Calculated properties

Sn2SSe3 (C2) by r2SCAN+D3(BJ)-ATM → unit cell volume 361.8 Å³, number of formula units Z 2, volume per atom 30.15 Å³